Computed values

| compound | space group | functional | result |
|---|---|---|---|
| LiGe₃As₃ | C2/m, #12 | r2SCAN+rVV10 | cell volume V 705.0 Å³; number of formula units Z 4 |
| SrCa₂Hf₂O₇ | Cmc2₁, #36 | HSE06 hybrid DFT | unit cell volume 659.5 Å³; number of formula units Z 4 |
| AlN | P6₃mc, #186 | r2SCAN meta-GGA | unit-cell volume 368.9 Å³; number of atoms in the cell 24; volume per atom 15.37 Å³ |
| orthorhombic MgGeN₂ | Pna2₁, #33 | DFT (PBEsol) | unit cell volume (16 atoms) 188.6 Å³ |
| Al₄As₂PSb | Cm, #8 | GFN1-xTB (tight binding) | unit cell volume 357.1 Å³; number of formula units Z 2 |
| C₁₆H₁₁BrO | P1, #1 | r2SCAN+D3(BJ) | unit cell volume (29 atoms) 296.3 Å³ |
| TaW3Pt2 | Cmmm | DFT (PBEsol) | unit-cell volume (12 atoms) 187.6 Å³; volume per atom 15.63 Å³ |
| α-WSi₂ | - | rVV10 | unit-cell volume (6 atoms) 83.16 Å³ |
| GaSiSb | P-3m1 | r2SCAN+rVV10 | unit cell volume 152.9 Å³; number of atoms in the cell 6 |
| CdCuO₂ | P3m1, #156 | DFT (PBEsol) | volume of the conventional unit cell 161.3 Å³; number of atoms in the cell 12; volume per atom 13.44 Å³ |
| SrCa₄MgSe₆ | C2/m, #12 | r2SCAN meta-GGA | unit cell volume (24 atoms) 625.6 Å³ |
| Laves phase CsBi₂ | Fd-3m, #227 | r2SCAN+rVV10 | volume of the unit cell 909.4 Å³; number of formula units Z 8; volume per atom 37.89 Å³ |
| InScAl₂Sb₄ | I-4, #82 | HSE06 hybrid DFT | cell volume (Z = 2) 518.1 Å³; volume per atom 32.38 Å³ |
| Cs₂PbO₂ | P-1, #2 | r2SCAN+rVV10 | unit cell volume 555.0 Å³; number of atoms in the cell 20 |
| YInSe₃ | P2₁/m, #11 | r2SCAN meta-GGA | volume of the conventional unit cell (Z = 2) 310.3 Å³; volume per atom 31.03 Å³ |
| AuI₂Br | P2₁/c, #14 | r2SCAN+D4 | unit cell volume (16 atoms) 585.0 Å³ |
| SrLi₆F₈ | R-3, #148 | DFT (PBEsol) | unit cell volume (hexagonal axes) 474.8 Å³; number of formula units Z 3 |
| Pt₅Au | P4/mmm, #123 | r2SCAN meta-GGA | unit-cell volume 93.85 Å³; number of atoms in the cell 6; volume per atom 15.64 Å³ |
| AlLaAgIn | F-43m, #216 | r2SCAN meta-GGA | conventional cell volume 377.4 Å³; number of atoms in the cell 16 |
| CuAlI₄ | I-4, #82 | HSE06 hybrid DFT | cell volume V (12 atoms) 494.0 Å³; volume per atom 41.17 Å³ |
| LaPdAs | P6₃/mmc, #194 | rev-vdW-DF2 | conventional cell volume 135.9 Å³; number of formula units Z 2; volume per atom 22.66 Å³ |
| Ca₄Y₇Bi₄NbS₈ | P3m1, #156 | r2SCAN meta-GGA | unit cell volume (Z = 1) 591.4 Å³; volume per atom 24.64 Å³ |
| KCo(SeO₄)₂ | C2/m, #12 | r2SCAN+U | unit cell volume 352.3 Å³; number of atoms in the cell 24 |
| CSi₃ | P3m1, #156 | DFT (PBE) | conventional cell volume 119.3 Å³; number of formula units Z 2 |